Calculated properties

At the PBEsol+DMFT level, Ti$_{4}$AuGa$_{3}$ intermetallic in P4/mmm shows a Sommerfeld parameter γ of 21.752 mJ/(mol K²).

According to PBEsol+DMFT, Co$_{2}$AlSi$_{2}$ (cobalt aluminum silicide) in P$\bar{3}$m1 (+0.75% equibiaxial strain in (10$\bar{1}$0)) has a Sommerfeld parameter γ of 3.910 mJ/(mol K²).

According to PBEsol+DMFT, TiAuZn2 in F-43m has a Sommerfeld parameter γ of 5.448 mJ/(mol K²).

At the PBEsol+DMFT level, Co4Ru5 in I4/mmm shows a Sommerfeld parameter γ of 36.846 mJ/(mol K²).